DFT results

Q: What does r²SCAN+rVV10 give for antifluorite dirhodium phosphide?
A: The total magnetic moment is 0.00 μB per formula unit.

Q: What does r2SCAN meta-GGA give for Pt2BiLiO4 (No. 129)?
A: The total spin moment is 0.00 μB per formula unit.

Task: estimate the r2SCAN meta-GGA result for Au3K3Sb2 (No. 166).
Answer: magnetic moment 0.00 μB per formula unit

Q: What does r2SCAN meta-GGA give for YNdB2N4 (No. 5) (remark: 4f moments left out)?
A: The magnetic moment per formula unit is 0.00 μB.

Task: estimate the r2SCAN meta-GGA result for manganese disulfide (No. 227).
Answer: net magnetic moment per f.u. 2.98 Bohr magnetons

Task: estimate the r²SCAN+rVV10 result for Cs2O2Br (No. 12).
Answer: net moment per formula unit 0.00 μB

Q: What does DFT (PBE) give for BeV7 (No. 200)?
A: The total magnetic moment is 0.00 μB per formula unit.

Task: estimate the r2SCAN meta-GGA result for In8C (Pma2).
Answer: net magnetic moment per f.u. 0.00 Bohr magnetons

Task: estimate the LDA (VWN) result for titanium phosphide (No. 187).
Answer: magnetic moment per formula unit 0.42 μB

Task: estimate the r2SCAN meta-GGA result for Ga2Zn2CaP4 (No. 166).
Answer: magnetic moment 0.00 μB/formula unit

Q: What does r2SCAN meta-GGA give for WMnCd2O6 (No. 225)?
A: The magnetic moment is 0.00 μB per formula unit.

Task: estimate the DFT-LDA result for americium phosphide (No. 166) (remark: not the ground state).
Answer: magnetic moment 0.00 μB/formula unit

Task: estimate the r2SCAN meta-GGA result for Hf2ZrAu (P42/mmc).
Answer: magnetic moment per formula unit 0.00 μB

Task: estimate the DFT (PBE) result for CuPt2Co (No. 187) (remark: another spin order may be lower).
Answer: magnetic moment per formula unit 2.32 μB

Task: estimate the r2SCAN meta-GGA result for Bi3YO6 (No. 148).
Answer: total magnetic moment 0.00 μB per formula unit

Task: estimate the r²SCAN+rVV10 result for OsSbAs (No. 31).
Answer: magnetic moment 0.00 μB/formula unit

Task: estimate the GAM result for CaSrCrSnO6 (F-43m) (remark: another spin order may be lower).
Answer: net magnetic moment 2.0 μB per formula unit

Task: estimate the r2SCAN meta-GGA result for chalcopyrite-ordered GaInAs2.
Answer: magnetic moment per formula unit 0.00 μB

Task: estimate the DFT-LDA result for Ba2LaRuO6 (P-1) (remark: another spin order may be lower).
Answer: net magnetic moment 2.94 μB/formula unit

Q: What does r2SCAN meta-GGA give for Cu3Au-type Pt3Sc?
A: The net moment is 0.00 μB/formula unit.

Q: What does r²SCAN+rVV10 give for Ti7Ni16Si6 (Fm-3m)?
A: The total magnetic moment is 0.00 μB/formula unit.

Task: estimate the LDA+U result for CdCuF4 (P4/mmm) (remark: not the ground state).
Answer: total magnetic moment 0.00 μB per formula unit

Q: What does r2SCAN meta-GGA give for Rh5MnSc2B2 (No. 127)?
A: The magnetic moment per formula unit is 4.23 μB.

Q: What does r2SCAN meta-GGA give for Nd4Cd3 (R-3) (remark: 4f moments left out)?
A: The magnetic moment is 1.95 μB/formula unit.